First-principles data

## Cu₂PSe₃ in P2₁/c
r²SCAN+rVV10 results
unit cell volume: 517.0 Å³
number of formula units Z: 4

## TaMn₂B₄ in Immm
DFT (r2SCAN) results
cell volume V: 123.6 Å³
number of atoms in the cell: 14

## Ta in Im-3m
AM05 results
unit-cell volume: 35.22 Å³
number of atoms in the cell: 2
volume per atom: 17.61 Å³

## Ga₄Al₃P₄As₃ in R3m
DFT-PBEsol results
unit cell volume (hexagonal axes, Z = 3): 895.1 Å³

## GeSi₂Se₆ in Cmce
r²SCAN+rVV10 results
volume of the conventional unit cell: 1917 Å³
number of formula units Z: 8

## orthorhombic MgGeN2 in Pna21
MACE-MPA-0 (machine-learned potential) results
cell volume: 195.2 Å³
number of formula units Z: 4

## delta-WC
PBE0 results
unit cell volume (2 atoms): 20.58 Å³

## Zr₂Te₃Cl₄ in P1
r²SCAN+rVV10 results
unit cell volume (Z = 1): 276.4 Å³
volume per atom: 30.71 Å³

## TaWCo₆ in P-6m2
PET-OMat-S (machine-learned potential) results
cell volume: 94.00 Å³
number of formula units Z: 1

## CdAlCl₄ in P-1
rVV10 results
unit cell volume (12 atoms): 324.4 Å³
volume per atom: 27.03 Å³

## ZrTiC in Pmmn
DFT (r2SCAN) results
cell volume: 91.92 Å³
number of formula units Z: 2
volume per atom: 15.32 Å³

## MgGeO₃ in C2/m
DFT-PBEsol results
cell volume V: 203.9 Å³
number of atoms in the cell: 20
volume per atom: 10.20 Å³

## ordered Mg₀.₅Zn₀.₅MoP₂ in P-3m1
MACE-MPA-0 (machine-learned potential) results
cell volume V: 125.3 Å³
number of atoms in the cell: 8
volume per atom: 15.66 Å³

## Hg4SSe3 in Cm
Stillinger-Weber (force field) results
unit-cell volume: 437.5 Å³
number of formula units Z: 2

## Si₉C in R3m
HISS results
unit cell volume (hexagonal axes, Z = 3): 537.5 Å³

## Ba₂Ni in C2/m
DFT (r2SCAN) results
volume of the conventional unit cell (Z = 4): 540.6 Å³

## Pd₆AuAg in P4/mmm
r²SCAN+SOC results
unit cell volume (8 atoms): 123.7 Å³

## Rb₂ThO₃ in C2/m
r²SCAN+rVV10 results
cell volume: 477.6 Å³
number of atoms in the cell: 24
volume per atom: 19.90 Å³

## SrO in P6₃mc
DFT (r2SCAN) results
conventional cell volume (Z = 4): 173.7 Å³

## RbCdCl₃ in P6₃/mmc
DFT (r2SCAN) results
unit-cell volume (Z = 2): 291.4 Å³

## antifluorite Be₂C
PET-MAD-S 1.6 (machine-learned potential) results
cell volume V: 80.97 Å³
number of formula units Z: 4

## 2H-TaS₂
r²SCAN+rVV10 results
volume of the unit cell: 117.0 Å³
number of formula units Z: 2
volume per atom: 19.50 Å³

## Zn3CdS4 in Amm2
hybrid DFT (HSE06) results
conventional cell volume: 357.9 Å³
number of formula units Z: 2

## RbOsOF₄ in P4/m
DFT (r2SCAN) results
unit cell volume: 121.2 Å³
number of atoms in the cell: 7

## BaPdTe in P-6m2
DFT-PBEsol results
volume of the conventional unit cell (3 atoms): 84.59 Å³

## rock-salt BaTe in Fm-3m
DFT-PBE results
conventional cell volume: 352.5 Å³
number of atoms in the cell: 8

## NaTl₃Se₄ in I422
r²SCAN+rVV10 results
cell volume: 431.0 Å³
number of atoms in the cell: 16

## Ag₄CuIn₃ in P3m1
SOGGA11 results
volume of the conventional unit cell (8 atoms): 163.8 Å³

## TiWNi₄ in F-43m
PET-OMat-S (machine-learned potential) results
unit cell volume (Z = 4): 296.2 Å³
volume per atom: 12.34 Å³

## RuCoPtNi in Pmmm
vdW-DF-cx results
conventional cell volume: 49.69 Å³
number of atoms in the cell: 4

## Bi₅V₂O₁₂ in C2
r²SCAN+U results
volume of the conventional unit cell (38 atoms): 538.5 Å³

## Sr₂N₂F in C2/c
DFT (r2SCAN) results
unit cell volume: 358.3 Å³
number of atoms in the cell: 20